DFT results

Compound  Symmetry  System  Theory  Remark  Result
FeCoP2  P21/m  -  DFT (r2SCAN)  -  shear modulus of elasticity 143 GPa; Young's modulus 350 GPa; negative ratio of transverse to axial strain 0.23; ρ<sub>calc</sub> 6.56 g cm⁻³; bulk modulus (K) 214 GPa; elastic anisotropy (universal index) 0.08
monoclinic Ca<sub>4</sub>GeN<sub>4</sub>  P2<sub>1</sub>/c  Ge<sub>N</sub>, 4e (0.4, 0.52, 0.61)  hybrid DFT (HSE06)  further charges may be stable  triple donor level (3+/2+) above E<sub>v</sub> 0.06 eV; triple donor level (3+/2+) below E<sub>c</sub> 2.40 eV; double donor level (2+/1+) above E<sub>v</sub> 0.57 eV; double donor level (2+/1+) below E<sub>c</sub> 1.88 eV; donor level (1+/0) above E<sub>v</sub> 1.17 eV; donor level (1+/0) below E<sub>c</sub> 1.29 eV
hexagonal Ti<sub>4</sub>GePN<sub>2</sub>  P-6m2  -  DFT (r2SCAN)  -  V<sub>zz</sub>(Ge) -19.3 ×10²¹ V/m²; (V<sub>xx</sub> − V<sub>yy</sub>)/V<sub>zz</sub> at the Ge site 0.00; absolute value of the nuclear quadrupole coupling constant of germanium 91.4 MHz; position of the highest-frequency peak in the germanium NQR spectrum 15.2 MHz; V<sub>zz</sub>(P) -2.90 ×10²¹ V/m²; (V<sub>xx</sub> − V<sub>yy</sub>)/V<sub>zz</sub> at the P site 0.00
triclinic Ni<sub>2</sub>FeV<sub>3</sub>P<sub>6</sub>O<sub>24</sub>  P1  -  r2SCAN+U  -  stiffness coefficient c<sub>24</sub> -4.4 GPa; stiffness coefficient c<sub>25</sub> -1.5 GPa; stiffness coefficient c<sub>26</sub> -19.1 GPa; stiffness coefficient c<sub>34</sub> -14.2 GPa; stiffness coefficient c<sub>35</sub> -19.8 GPa; stiffness coefficient c<sub>36</sub> -4.7 GPa
monoclinic RhSiTe  P2<sub>1</sub>/c  -  HSE06 + spin-orbit coupling  -  Seebeck coefficient along the most conductive principal axis at 600 K without doping 315 μV K⁻¹; Seebeck coefficient along the most conductive principal axis at 900 K without doping 246 μV K⁻¹; 600 K undoped thermopower along the axis of second-highest σ 256 μV K⁻¹; 900 K undoped thermopower along the axis of second-highest σ 169 μV K⁻¹; 600 K undoped thermopower along the axis of third-highest σ -279 μV K⁻¹; 900 K undoped thermopower along the axis of third-highest σ -142 μV K⁻¹
monoclinic NaCa<sub>14</sub>RuO<sub>32</sub>  C2/m  -  DFT (r2SCAN)  -  atomic volume 12.5 Å3/atom
cubic RuMn<sub>2</sub>Cr  Fm-3m  -  MACE-MPA-0 (machine-learned potential)  -  lowest zone-center optical phonon frequency (negative if imaginary) 181.6 cm^-1
Ta2WMo2O14  R-3m  -  hybrid DFT (HSE06)  -  theoretical minimum direct band gap 3.25 eV
monoclinic TaLaSr<sub>2</sub>O<sub>6</sub>  C2/m  -  hybrid DFT (HSE06)  -  unit-cell parameter a 10.20 Å; lattice parameter b 5.976 Å; c-axis lattice parameter 6.001 Å; ρ<sub>calc</sub> 6.480 g cm⁻³; avg. NN distance r<sub>NN</sub> 2.138 Å; angle β between the conventional lattice vectors a and c 124.1 °
alpha-ThSi2-type americium disilicide  -  -  DFT (r2SCAN)  -  electronic density of states at the Fermi level N(E<sub>F</sub>) 0.27 per eV per atom
4H-SiC–a-Nb<sub>0.6</sub>Ti<sub>0.4</sub>O<sub>2.3</sub> interface  -  -  r2SCAN with hybrid band edges  a learned potential made the glass; this method failed a lab check: barrier for electrons  conduction band offset ΔE<sub>c</sub> (positive if lower in 4H-SiC) -0.419 eV
Ti3Pt4  I4/mmm  +1.6% uniaxial strain along [100]  DFT-PBEsol  -  lowest zone-center optical phonon frequency (negative if imaginary) 64.01 cm^-1
WP4O12  C2/m  -  r2SCAN+U  -  atomic volume 16.8 Å3/atom
rhombohedral Sn<sub>2</sub>CuRh<sub>2</sub>Zr<sub>2</sub>Li  R3m  -  r2SCAN+rVV10  -  ρ<sub>calc</sub> 8.72 g cm⁻³; decomposition energy (negative if stable) 32 meV/atom; cohesive energy 5.25 eV/atom
monoclinic C<sub>10</sub>H<sub>8</sub>N<sub>4</sub>O<sub>14</sub>SYb<sub>2</sub>  C2/c  -  r2SCAN+rVV10 shifted to the HSE06 gap  -  principal refractive index at 589 nm (31° from a) 1.52; refractive index at 589 nm for light polarized along b 1.72; n at 589 nm along the indicatrix axis 14° from the crystallographic c axis 1.75
orthorhombic AlBeYO<sub>4</sub>  Pnma  -  DFT (r2SCAN)  -  formation enthalpy -3.40 eV/atom
triclinic C<sub>14</sub>H<sub>15</sub>BrClN<sub>3</sub>O<sub>3</sub>  P-1  -  hybrid DFT (HSE06)  -  theoretical minimum direct band gap 1.84 eV; bandgap calculated with spin–orbit coupling (SOC) 1.80 eV
monoclinic C<sub>2</sub>H<sub>2</sub>Cl<sub>4</sub>  P2<sub>1</sub>/c  at a pressure of 2 GPa  r2SCAN+rVV10  -  theoretical energy gap 5.22 eV
orthorhombic Mg<sub>10</sub>LaBa  Pmmm  -  DFT (r2SCAN)  -  optical absorption per unit volume of a small spherical particle in water between 400 and 700 nm 16 μm²/μm³; optical absorption per unit volume of a small spherical particle in water between 700 and 1350 nm 4.0 μm²/μm³
rhombohedral Sn<sub>2</sub>Ge<sub>3</sub>Te<sub>5</sub>  R3m  -  hybrid DFT (HSE06)  -  theoretical minimum direct band gap 0.55 eV
CrPd14Te  P4/mmm  -  DFT (r2SCAN)  -  n(Cr 3d) per atom summed over filled states 4.8; DOS-weighted average of E − E<sub>F</sub> over occupied Cr 3d states -1.78 eV; n(Pd 4d) per atom summed over filled states 9.3; DOS-weighted average of E − E<sub>F</sub> over occupied Pd 4d states -2.57 eV; n(Te 5s) per atom summed over filled states 1.7; DOS-weighted average of E − E<sub>F</sub> over occupied Te 5s states -12.70 eV
orthorhombic AlIn<sub>4</sub>P<sub>2</sub>Sb<sub>3</sub>  Imm2  at the lattice parameters of In<sub>4</sub>AlAs<sub>2</sub>Sb<sub>3</sub>  DFT (r2SCAN)  -  bulk modulus 45 GPa
tetragonal TiAg<sub>2</sub>Cs<sub>2</sub>S<sub>4</sub>  P4<sub>2</sub>/mcm  -  r2SCAN+rVV10  -  one-dimensional r.m.s. amplitude of vibration of cesium atoms at 298 K 0.141 Å; one-dimensional r.m.s. amplitude of vibration of silver atoms at 298 K 0.152 Å; one-dimensional r.m.s. amplitude of vibration of titanium atoms at 298 K 0.097 Å; one-dimensional r.m.s. amplitude of vibration of sulfur atoms at 298 K 0.121 Å
orthorhombic AgPd<sub>2</sub>La<sub>2</sub>  Cmmm  -  DFT (r2SCAN)  -  unit-cell parameter a 4.207 Å; lattice parameter b 14.97 Å; c-axis lattice parameter 3.898 Å; ρ<sub>calc</sub> 8.096 g cm⁻³; avg. NN distance r<sub>NN</sub> 2.881 Å; distance from lanthanum to the closest atom in its first coordination shell 2.992 Å
monoclinic CdCu<sub>2</sub>SiSe<sub>2</sub>S<sub>2</sub>  C2  T/K = 300  DFT (r2SCAN)  -  lattice thermal conductivity (k<sub>L</sub>) 3.2 W/m-K; lattice thermal conductivity without isotope scattering 3.3 W/m-K; lattice contribution to the thermal conductivity with 100 nm grains 1.5 W/m-K; lattice thermal diffusivity α<sub>L</sub> 1.8 mm²/s; ρc_v 1.83 MJ/(m³ K); anharmonic linewidth/frequency (heat-capacity-weighted, %) 3.4
hexagonal Zn<sub>12</sub>Pt<sub>7</sub>Ba<sub>2</sub>  P-6  -  DFT (r2SCAN)  -  plasma frequency ω<sub>p</sub> 3.87 eV; √⟨v_F²⟩ 5.57 ×10⁵ m/s; ρ<sub>0λ</sub> product 20.4 ×10⁻¹⁶ Ω m²; minimum unscreened plasma frequency 2.56 eV; ħω_p (max) 5.65 eV; ρλ product along the best axis 10.4 ×10⁻¹⁶ Ω m²
Cs2LiCuCl6  I4/mmm  -  r2SCAN+rVV10  -  avg. Bader vol. (Cs) 34.8 Å^3; avg. Bader vol. (Li) 3.8 Å^3; avg. Bader vol. (Cu) 10.5 Å^3; avg. Bader vol. (Cl) 29.6 Å^3
α-lithium oxide  -  -  LAK  -  elastic stiffness constant C<sub>33</sub> 223 GPa
hexagonal NbNaS<sub>2</sub>  P6<sub>3</sub>/mmc  -  r2SCAN+rVV10  -  total magnetic moment per atom 0.00 μ_B/atom
cubic RhTiLiSi  F-43m  temperature: 900, bands: hse06, carriers: holes, doping: 19  strained cells' stresses (r2SCAN)  -  longitudinal elastic modulus (AMSET input) 287 GPa
barium calcium chromium oxide BaCaCr2O8  P-3m1  -  r2SCAN shifted to the HSE06 gap  -  absorption threshold for vertical transitions at α = 1 μm⁻¹ 4.24 eV; theoretical energy difference ΔE (absorption onset minus band gap) 0.05 eV; absorption threshold for vertical transitions at α = 10 μm⁻¹ 4.38 eV; direct absorption coefficient at 589 nm 0.00 per μm; photovoltaic efficiency limit of a 0.5 μm film from direct optical transitions 0.0 %
cubic PbCs<sub>2</sub>F<sub>6</sub>  Fm-3m  -  SevenNet-l3i5 (machine-learned potential)  -  longitudinal acoustic velocity (polycrystalline average) 2.054 km/s; transverse elastic wave velocity in the polycrystal 1.010 km/s; Debye temperature Θ<sub>D</sub> from the average sound velocity 118.2 K